Calculated properties

Formula, Space group, System, Functional, Result
Cd3BeSe4, P-43m, interstitial H, r2SCAN+rVV10 with HSE06 band edges, (-1/+1) thermodynamic transition level above the valence band edge 1.48 eV; (-1/+1) thermodynamic transition level below the conduction band edge 0.64 eV
Mo2GeB2, Pmmn, -, r2SCAN, ρ 8.47 g/cm^3; decomposition energy (negative if stable) 191 meV atom⁻¹; cohesive energy per atom 5.72 eV atom⁻¹; D(EF) 0.46 per eV per atom
Sr3Rh2Ge7, Cmmm, -, r2SCAN, imaginary part of the interband dielectric function at 0.5 eV 79; imaginary part of the interband dielectric function at 0.75 eV 45; imaginary part of the interband dielectric function at 1 eV 37; imaginary part of the interband dielectric function at 1.25 eV 31; imaginary part of the interband dielectric function at 1.5 eV 24; imaginary part of the interband dielectric function at 2 eV 13
Mn2FeTi3(PO4)6, R3, -, r2SCAN+U, magnetization M 0.39 μ_B/atom